First-principles data

At the r2SCAN+DMFT at 600 K with a fixed double counting, paramagnetic level, B2Fe5Ga2 [Cmce] shows a DMFT-calculated electronic gap of the paramagnet of 0.0 eV, a maximum root-mean-square z component of the instantaneous local moment in DMFT of 1.97 μB and a largest long-lived local moment along one axis in paramagnetic DMFT of 1.00 μB.